{"formula": "KTcF5", "sg": "C2/c", "xc": "r²SCAN", "shortest Tc–F distance [Å]": 1.91, "shortest K–F distance [Å]": 2.58}
{"formula": "technetium phosphide (TcP₃)", "sg": "Pnma, no. 62", "xc": "r²SCAN", "smallest phosphorus–phosphorus separation d_min [Å]": 2.21, "shortest Tc–P distance [Å]": 2.35}
{"formula": "rhombohedral Ca₃SiO₅", "sg": "R3m, no. 160", "xc": "r²SCAN", "shortest Si–O distance [Å]": 1.62, "shortest Ca–O distance [Å]": 2.31}
{"formula": "potassium holmium bismuth sulfide (K₂HoBiS₄)", "sg": "P2/m, no. 10", "xc": "r²SCAN+rVV10", "shortest Ho–S distance [Å]": 2.75, "shortest Bi–S distance [Å]": 2.83, "shortest K–S distance [Å]": 3.13}
{"formula": "AgAl7", "sg": "Fm-3m", "xc": "r²SCAN", "shortest Ag–Al distance [Å]": 2.84, "smallest aluminum–aluminum separation d_min [Å]": 2.84}
{"formula": "Hf-Rh-Au compound HfRh₂Au", "sg": "P4/mmm, no. 123", "xc": "r²SCAN", "shortest Hf–Rh distance [Å]": 2.79, "shortest Rh–Au distance [Å]": 2.79}
{"formula": "Ba-Au-In compound Ba₂AuIn₃", "sg": "Cm, no. 8", "xc": "r²SCAN", "shortest Au–In distance [Å]": 2.91, "smallest indium–indium separation d_min [Å]": 3.00, "shortest Ba–In distance [Å]": 3.45, "shortest Ba–Au distance [Å]": 3.50}
{"formula": "calcium silver fluoride (CaAgF₅)", "sg": "P2₁/c, no. 14", "xc": "r²SCAN", "shortest Ag–F distance [Å]": 2.01, "shortest Ca–F distance [Å]": 2.21}
{"formula": "Nb2Mo4Zn3C3", "sg": "C2/c", "xc": "r²SCAN", "shortest Mo–C distance [Å]": 2.07, "shortest Nb–C distance [Å]": 2.19, "smallest zinc–zinc separation d_min [Å]": 2.64}
{"formula": "Y3MgCuAu2In2", "sg": "Amm2", "xc": "r²SCAN", "shortest Mg–Cu distance [Å]": 2.68, "shortest Cu–In distance [Å]": 2.70, "shortest Mg–Au distance [Å]": 2.90, "shortest Y–Au distance [Å]": 3.01}
{"formula": "sodium silver manganese bromide (NaAgMn₂Br₆)", "sg": "R3, no. 146", "xc": "r²SCAN+U+rVV10", "shortest Mn–Br distance [Å]": 2.65, "shortest Ag–Br distance [Å]": 2.75, "shortest Na–Br distance [Å]": 2.83}
{"formula": "tantalum niobium selenide (Ta₄NbSe₁₀)", "sg": "R3m, no. 160", "xc": "r²SCAN+rVV10", "shortest Nb–Se distance [Å]": 2.60, "shortest Ta–Se distance [Å]": 2.60}
{"formula": "YInTeO6", "sg": "P312", "xc": "r²SCAN", "shortest Te–O distance [Å]": 1.93, "shortest In–O distance [Å]": 2.15, "shortest Y–O distance [Å]": 2.31}
{"formula": "In₄Ba₅Te₄Se₇", "sg": "Imm2, no. 44", "xc": "r²SCAN+rVV10", "shortest In–Se distance [Å]": 2.54, "shortest In–Te distance [Å]": 2.81, "shortest Ba–Se distance [Å]": 3.21}
{"formula": "MgTaRh2", "sg": "P4/mmm", "xc": "r²SCAN", "shortest Ta–Rh distance [Å]": 2.68, "shortest Mg–Rh distance [Å]": 2.77}
{"formula": "iron niobium telluride (FeNb₃Te₆)", "sg": "P6₃22, no. 182", "xc": "r²SCAN+rVV10", "shortest Fe–Te distance [Å]": 2.72, "shortest Nb–Te distance [Å]": 2.79}